Simulation summary

## Zr3GeB (Cmcm, orthorhombic)
r²SCAN results
permittivity at 633 nm (ε1): 1.8
permittivity at 633 nm (ε2): 16

## AgZnGa5 (C2/c, monoclinic)
r²SCAN results
permittivity at 633 nm (ε1): -41
permittivity at 633 nm (ε2): 31

## Sc6Rh5Pt (Cmmm, orthorhombic)
r²SCAN results
permittivity at 633 nm (ε1): -6.4
permittivity at 633 nm (ε2): 10

## YMgZn (P63/mmc, hexagonal)
r²SCAN results
permittivity at 633 nm (ε1): 7.4
permittivity at 633 nm (ε2): 18

## Y3TaN4 (Cmmm, orthorhombic)
r²SCAN results
permittivity at 633 nm (ε1): -3.7
permittivity at 633 nm (ε2): 2.0

## CaSc2Zn6 (P6/mmm, hexagonal)
r²SCAN results
permittivity at 633 nm (ε1): -7.2
permittivity at 633 nm (ε2): 11

## MgNb4Ru5 (P4/mmm, tetragonal)
r²SCAN results
permittivity at 633 nm (ε1): 18
permittivity at 633 nm (ε2): 28

## HfZrSi (Fmmm, orthorhombic)
r²SCAN results
permittivity at 633 nm (ε1): 4.0
permittivity at 633 nm (ε2): 19

## tetragonal Nb3Si
r²SCAN results
permittivity at 633 nm (ε1): 0.41
permittivity at 633 nm (ε2): 27

## Ca2BN2 (I4/mmm, tetragonal)
r²SCAN results
permittivity at 633 nm (ε1): 0.57
permittivity at 633 nm (ε2): 3.6

## YIr6Ge4 (P-6m2, hexagonal)
r²SCAN results
permittivity at 633 nm (ε1): 7.1
permittivity at 633 nm (ε2): 19

## Zr2FeCu (P4/mmm, tetragonal)
r²SCAN results
permittivity at 633 nm (ε1): 0.42
permittivity at 633 nm (ε2): 18

## YGaAl4 (Immm, orthorhombic)
r²SCAN results
permittivity at 633 nm (ε1): -17
permittivity at 633 nm (ε2): 34

## Nb3Be2 (P4/mbm, tetragonal)
r²SCAN results
permittivity at 633 nm (ε1): -0.85
permittivity at 633 nm (ε2): 18

## PdPt3Zn7 (Cmcm)
r²SCAN results
permittivity at 633 nm (ε1): -7.5
permittivity at 633 nm (ε2): 13

## cobalt ditelluride (CoTe2) (P63mc, hexagonal)
r²SCAN+rVV10 results
permittivity at 633 nm (ε1): 2.1
permittivity at 633 nm (ε2): 16

## Cr4RuIr (F-43m)
r²SCAN results
permittivity at 633 nm (ε1): -2.5
permittivity at 633 nm (ε2): 45

## ZrPd4Al3 (R-3m, rhombohedral)
r²SCAN results
permittivity at 633 nm (ε1): -4.2
permittivity at 633 nm (ε2): 9.6

## YPd4Si2 (P42/mnm, tetragonal)
r²SCAN results
permittivity at 633 nm (ε1): -7.9
permittivity at 633 nm (ε2): 14

## Sc3Pd2In3 (P-62m)
r²SCAN results
permittivity at 633 nm (ε1): -5.2
permittivity at 633 nm (ε2): 18

## TiRhAu (Imm2, orthorhombic)
r²SCAN results
permittivity at 633 nm (ε1): 19
permittivity at 633 nm (ε2): 24

## La5In4Sn (P4/mmm)
r²SCAN results
permittivity at 633 nm (ε1): -3.2
permittivity at 633 nm (ε2): 23

## TlCuZrTeS2 (Cmcm, orthorhombic)
r²SCAN+rVV10 results
permittivity at 633 nm (ε1): 12
permittivity at 633 nm (ε2): 8.6

## molybdenum triboride (MoB3) (R-3m, rhombohedral)
r²SCAN results
permittivity at 633 nm (ε1): 13
permittivity at 633 nm (ε2): 15